DFT results

Calculations on SnSi7 in R3 with WC yield a conventional cell volume (hexagonal axes) of 462.5 Å³ and a number of formula units Z of 3.
With DFT (r2SCAN), we obtain for Y3CuO6 in P-1 a conventional cell volume (Z = 1) of 128.6 Å³.
Calculations on C4H10Cl2FeN2 in C2/c with r2SCAN+rVV10 yield a conventional cell volume (76 atoms) of 761.5 Å³.
With r2SCAN+rVV10, we obtain for Rb3Ag2GaSeS3 in P2_1/c a conventional cell volume (Z = 4) of 1206 Å³.
Calculations on Mo5As4 in I4/m with DFT (r2SCAN) yield a conventional cell volume (Z = 2) of 304.9 Å³.
Calculations on Ti3B2 in P4/mbm with DFT (r2SCAN) yield a conventional cell volume of 118.3 Å³ and a number of formula units Z of 2.
With DFT (r2SCAN), we obtain for InAlSb2 in P-4m2 a conventional cell volume of 128.9 Å³ and a number of formula units Z of 1.
With MACE-MPA-0 (machine-learned potential), we obtain for ZrSiC2 in P3m1 a conventional cell volume of 109.1 Å³, a number of formula units Z of 2 and a volume per atom of 13.64 Å³.
With DFT (r2SCAN), we obtain for TiInF6 in R-3 a conventional cell volume (hexagonal axes) of 336.7 Å³ and a number of formula units Z of 3.
With DFT (r2SCAN), we obtain for Zr3GaN in Cmcm a conventional cell volume (Z = 4) of 343.2 Å³ and a volume per atom of 17.16 Å³.
With DFT (PBEsol), we obtain for cubic perovskite CsCdF3 a conventional cell volume of 88.57 Å³ and a number of formula units Z of 1.
With rev-vdW-DF2, we obtain for VGe2Sb in P3m1 a conventional cell volume of 275.0 Å³ and a number of formula units Z of 3.
Calculations on La6Ag5Sb in Immm with DFT (r2SCAN) yield a conventional cell volume (24 atoms) of 680.2 Å³ and a volume per atom of 28.34 Å³.
With EAM (force field), we obtain for C14 Laves phase Fe2Ta a conventional cell volume of 156.4 Å³ and a number of formula units Z of 4.
Calculations on In2Ga2AlN5 in Imm2 with MACE-MPA-0 (machine-learned potential) yield a conventional cell volume of 259.2 Å³, a number of formula units Z of 2 and a volume per atom of 12.96 Å³.
With DFT (r2SCAN), we obtain for CaGa2Se4 in I-4 a conventional cell volume of 374.0 Å³ and a number of formula units Z of 2.